formula & theory & remark & vibrational thermal conductivity at 300 K [W/(m K)] \\
\hline
amorphous Fe65B35 & r²SCAN & a learned potential made the glass; this method failed its lab check & 0.84 \\
amorphous Fe72B20Ta8 & r²SCAN & a learned potential made the glass; this method failed its lab check & 0.73 \\
Fe–B–C metallic glass (79 at.% Fe, 15 at.% B and 6 at.% C) & r²SCAN & a learned potential made the glass; this method failed its lab check & 0.93 \\
Co–Cr–B metallic glass (52 at.% Co, 20 at.% Cr and 28 at.% B) & r²SCAN & a learned potential made the glass; this method failed its lab check & 0.89 \\